Computed values

Compound	Symmetry	System	Functional	Result
cubic Ca₂SiGeO₆	Fm-3m, no. 225	1 + 1 superlattice	PBEsol	Debye temperature derived from elastic moduli 845.7 K
orthorhombic GaAl₂P₃	Imm2, no. 44	-2% uniaxial strain along [100]	r2SCAN	wavenumber of the lowest-lying optical phonon at the Brillouin zone centre (negative if imaginary) 121.2 cm^-1; lattice thermal conductivity (κxx + κyy + κzz)/3 at 300 K 47.64 W/m·K; mean phonon thermal conductivity κph at 300 K, excluding phonon-isotope scattering 48.93 W/m·K
LiTaIrAl	F-43m	+3% biaxial strain in the (001) plane	PET-MAD-S 1.6 (machine-learned potential)	E(ε) − E(0) 17.89 meV/atom; mean in-plane stress (negative in compression) 6.526 GPa
orthorhombic BaAuSeF	Cmme, no. 67	-	r2SCAN + SOC	a-axis electrical conductivity per relaxation time σ/τ of the undoped material at 900 K 9.7e-05 ×10¹⁸ per Ω m s; conductivity-to-relaxation-time ratio (undoped, b direction, 900 K) 0.00013 ×10¹⁸ per Ω m s; conductivity-to-relaxation-time ratio (undoped, c direction, 900 K) 1.7e-05 ×10¹⁸ per Ω m s
monoclinic Ga₂MoO₆	P2₁/c, no. 14	-	r2SCAN	magnetic moment 0.00 μ_B/atom
monoclinic Cs₂PaNpS₄	P2/m, no. 10	-	r2SCAN+rVV10	Cs 5p orbital occupancy per atom 5.9; cesium 5p band centre (filled states only, Fermi level at zero) -10.40 eV; Pa 6d orbital occupancy per atom 2.5; Pa 5f orbital occupancy per atom 1.8; protactinium 5f band centre (filled states only, Fermi level at zero) -1.35 eV; Np 6d orbital occupancy per atom 2.0
tetragonal Ta₃Mn₂	P4/mmm, no. 123	-	r2SCAN	imaginary part of the interband dielectric function at 0.5 eV 27; imaginary part of the interband dielectric function at 0.75 eV 25; imaginary part of the interband dielectric function at 1 eV 24; imaginary part of the interband dielectric function at 1.25 eV 29; imaginary part of the interband dielectric function at 1.5 eV 33; imaginary part of the interband dielectric function at 2 eV 31
UPSe	P4/nmm	-	r2SCAN	compression modulus 86 GPa
tetragonal HgSc₂Se₄	P-42m, no. 111	-	HSE06	theoretical density 4.801 g/cm³; avg. NN distance rNN 2.591 Å; lattice constant a 5.963 Å; length of lattice vector c 5.898 Å; mean distance d_avg of the 4 nearest atoms from the Sc site 2.577 Å
trigonal Sc₂O₂Se	P-3m1, no. 164	-	r2SCAN	E_hull 11 meV/atom; cohesive energy 6.47 eV/atom; theoretical density 4.66 g/cm³
C24H16Cu2FeI4N8	P-1	-	r2SCAN+rVV10	E_hull 332 meV/atom; cohesive energy 4.98 eV/atom; theoretical density 2.72 g/cm³; formation energy per atom including spin-orbit coupling 0.106 eV/atom
tetragonal GaAl₂BN₄	I-4, no. 82	at 2 GPa	M05	theoretical minimum direct band gap 5.183 eV